DFT results

formula & symmetry & functional & ⟨V$_{Bader}$⟩(Mg) [Å^3] & ⟨V$_{Bader}$⟩(Au) [Å^3] & ⟨V$_{Bader}$⟩(F) [Å^3] \\
\hline
Au$_{2}$MgF$_{12}$ & No. 115 & r2SCAN+rVV10 & 5.7 & 12.0 & 14.2 \\